First-principles data

| Crystal | Space group | Theory | Result |
|---|---|---|---|
| hexagonal Au3Mg2O6Pa | P6322, No. 182 | r2SCAN meta-GGA | cell volume V 337.2 Å³; number of atoms in the cell 24 |
| trigonal K2SSnTe2 | P3m1, No. 156 | r2SCAN meta-GGA | unit-cell volume (6 atoms) 197.3 Å³; volume per atom 32.88 Å³ |
| orthorhombic Cr2GaMn | Imm2, No. 44 | r2SCAN meta-GGA | cell volume 112.4 Å³; number of formula units Z 2; volume per atom 14.05 Å³ |
| monoclinic RhSb3Zn3 | Pm, No. 6 | r2SCAN+rVV10 | unit cell volume (70 atoms) 1468 Å³ |
| hexagonal Al3Ge2NiY3 | P-62m, No. 189 | AM05 | unit cell volume (Z = 1) 169.0 Å³; volume per atom 18.78 Å³ |
| PbThTe3 | Pnma | r2SCAN+rVV10 | cell volume V 671.8 Å³; number of atoms in the cell 20; volume per atom 33.59 Å³ |
| tetragonal BClF4K2 | P-4m2, No. 115 | r2SCAN meta-GGA | unit cell volume (Z = 1) 150.6 Å³ |
| monoclinic Ba5BiI5 | C2/m, No. 12 | r2SCAN+rVV10 | unit cell volume 1010 Å³; number of formula units Z 2 |